Computed values

## PbPd3S4 (space group Pmmm)
PBEsol results
volume of the conventional unit cell: 169.6 Å³
number of formula units Z: 1
volume per atom: 21.20 Å³

## wurtzite mercury telluride
PBEsol results
volume of the conventional unit cell (4 atoms): 138.5 Å³

## Mg₃Fe₄Pd₆ZnAl₆ (space group Pmmm, #47)
r2SCAN results
volume of the conventional unit cell (20 atoms): 280.0 Å³

## alpha-zirconium nitride bromide
CHGNet 0.3.0+D3(BJ) (machine-learned potential) results
volume of the conventional unit cell (6 atoms): 129.0 Å³

## Pb₂HgSeTe₂ (space group Imm2, #44)
HSE06 results
volume of the conventional unit cell (Z = 2): 369.1 Å³
volume per atom: 30.76 Å³

## Sr2ZrTiO6 (space group I4/m)
r2SCAN results
volume of the conventional unit cell (20 atoms): 258.0 Å³
volume per atom: 12.90 Å³

## CuRuO(AsO₄) (space group P-1, #2)
r2SCAN results
volume of the conventional unit cell: 178.2 Å³
number of formula units Z: 2

## γ-silicon nitride (space group Fd-3m, #227)
PBE results
volume of the conventional unit cell (56 atoms): 476.4 Å³
volume per atom: 8.506 Å³

## omega-titanium
MEAM (force field) results
volume of the conventional unit cell: 53.24 Å³
number of atoms in the cell: 3

## Hg4ZnSe2Te3 (space group Imm2)
Stillinger-Weber (force field) results
volume of the conventional unit cell: 605.0 Å³
number of formula units Z: 2

## Hg2AsBr (space group P3m1)
PET-MAD-S 1.6 (machine-learned potential) results
volume of the conventional unit cell: 127.9 Å³
number of atoms in the cell: 4

## LuReSi (space group Pnma, #62)
r2SCAN results
volume of the conventional unit cell: 204.0 Å³
number of atoms in the cell: 12
volume per atom: 17.00 Å³